| formula | symmetry | functional | remark | net moment [μB/formula unit] |
|---|---|---|---|---|
| Li4HfS4 | I-42m | DFT-r2SCAN | - | 0.00 |
| Co1 Ru1 | R-3m, #166 | DFT-PBE | not the ground state | 1.11 |